Simulation summary

crystal  symmetry  system  method  remark  result
corundum (aluminium oxide)  -  fluorine–vacancy defect pair (F_{O}–Va_{O})  r2SCAN  F_O–v_O(-2) has rearranged away from the named sites  binding energy (positive if they attract) (F_O(-1) + v_O(-1) → F_O–v_O(-2)) 1.29 eV
wurtzite aluminium nitride  P6_3mc, #186  calcium–lithium defect pair (Ca_{Al}–Li_{Al})  HSE06  -  binding energy (positive if they attract) (Fermi level at mid-gap) -0.86 eV; binding energy (positive if they attract) (Fermi level at the conduction band's bottom) -0.86 eV; binding energy (positive if they attract) (between neutral defects) 1.17 eV
indium gallium zinc oxide  P2/m, #10  aluminum–vacancy defect pair (Al_{Ga}–Va_{Ga}), ordered arrangement of the alloy atoms  HSE06  Al_Ga–v_Ga can rearrange into a lower defect; v_Ga(-2) can rearrange into a lower defect; v_Ga can rearrange into a lower defect  binding energy (positive if they attract) (Al_Ga(0) + v_Ga(-2) → Al_Ga–v_Ga(-2)) 0.11 eV
beta-gallia  -  indium–sulfur defect pair (In_{Ga}–S_{O})  HSE06  In_Ga–S_O(+4) may not be converged; S_O(+4) may not be converged; the host may rearrange around S_O(+4)  binding energy (positive if they attract) (In_Ga(0) + S_O(+4) → In_Ga–S_O(+4)) -0.17 eV
HfZrO4  Pc  F on O's site next to Si on Hf's site, an ordered alloy  HSE06  -  binding energy (positive if they attract) (F_O(+1) + Si_Hf(0) → F_O–Si_Hf(+1)) 0.81 eV
zinc-blende indium monophosphide  -  silicon–vacancy defect pair (Si_{In}–Va_{In})  r2SCAN  Si_In–v_In(+1) can rearrange into a lower defect; the host may rearrange around Si_In–v_In(+1); Si_In–v_In can rearrange into a lower defect; v_In(0) can rearrange into a lower defect; the host may rearrange around v_In(0); v_In can rearrange into a lower defect  binding energy (positive if they attract) (Si_In(+1) + v_In(0) → Si_In–v_In(+1)) 0.11 eV
MgO  Fm-3m  Li on Mg's site next to interstitial H  HSE06  -  binding energy (positive if they attract) (Fermi level at the valence band's top) 0.83 eV; binding energy (positive if they attract) (Fermi level at mid-gap) 1.23 eV; binding energy (positive if they attract) (Fermi level at the conduction band's bottom) -0.31 eV; binding energy (positive if they attract) (between neutral defects) 6.37 eV
zircon-type ZrSiO4  -  fluorine–yttrium defect pair (F_{O}–Y_{Zr})  r2SCAN  -  binding energy (positive if they attract) (F_O(+1) + Y_Zr(-1) → F_O–Y_Zr(0)) 0.56 eV